DFT results

[DFT (r2SCAN)] CoKO₂ (space group P4/nmm, no. 129) (remark: not the ground state): cell volume V (Z = 2) = 114.7 Å³
[DFT (PBEsol)] ZnSeO₃ (space group Pbca, no. 61): unit cell volume = 537.8 Å³, number of atoms in the cell = 40
[DFT (r2SCAN)] AlCr₄SiC₂ (space group P6̄m2, no. 187): unit cell volume (8 atoms) = 87.84 Å³
[DFT (LDA)] Ga₄ZnMgSe₆Te₂ (space group C2, no. 5): cell volume V = 711.1 Å³, number of formula units Z = 2
[MACE-MPA-0 (machine-learned potential)] CaGeN (space group P4/nmm, no. 129): volume of the conventional unit cell = 96.07 Å³, number of atoms in the cell = 6, volume per atom = 16.01 Å³
[DFT (r2SCAN)] Cr₂NpGe₂ (space group I4/mmm, no. 139): unit-cell volume = 180.8 Å³, number of formula units Z = 2
[SevenNet-0 (machine-learned potential)] AlGaSb2 (space group C222): cell volume V = 576.5 Å³, number of formula units Z = 6
[SevenNet-0 (machine-learned potential)] Sr2B2S5 (space group P1): unit-cell volume (9 atoms) = 235.2 Å³
[r2SCAN+D3(BJ)] TeO₃ (space group Ama2, no. 40): unit cell volume (Z = 4) = 239.6 Å³
[r2SCAN+rVV10] BiK₃Se₃ (space group P2₁3, no. 198): unit cell volume (28 atoms) = 908.6 Å³
[r2SCAN+rVV10] Li₆KAsO₆ (space group R3̄m, no. 166): unit cell volume (hexagonal axes) = 384.4 Å³, number of formula units Z = 3
[DFT (r2SCAN)] Sn₂SrP₂ (space group R3̄m, no. 166): volume of the conventional unit cell (hexagonal axes, Z = 3) = 393.3 Å³
[r2SCAN+U] Ni₇O₁₀ (space group P2/m, no. 10): volume of the conventional unit cell = 340.7 Å³, number of atoms in the cell = 34
[hybrid DFT (HSE06)] Tl2PdF3I (space group Amm2): cell volume V (14 atoms) = 338.5 Å³, volume per atom = 24.18 Å³
[DFT (PBEsol)] ordered Cs₀.₂₅Rb₀.₇₅SnBi (space group Cm, no. 8): cell volume = 971.1 Å³, number of atoms in the cell = 24
[DFT (r2SCAN)] WVO₄ (space group I4₁md, no. 109): conventional cell volume = 251.1 Å³, number of formula units Z = 4